Calculated properties

When rhombohedral KNa<sub>2</sub>Au<sub>3</sub>As<sub>2</sub> (space group R-3m) is calculated with HSE06 under pressure (with r2SCAN's cells and pressures), the derivative of the HSE06 energy gap with respect to ln V is 4.70 eV and the dE_g/d ln V of the lowest direct gap (HSE06) is 5.26 eV.
When antifluorite K2O (space group Fm-3m) is calculated with HSE06 under pressure (with r2SCAN's cells and pressures), the derivative of the HSE06 energy gap with respect to ln V is -4.01 eV and the dE_g/d ln V of the lowest direct gap (HSE06) is -5.54 eV.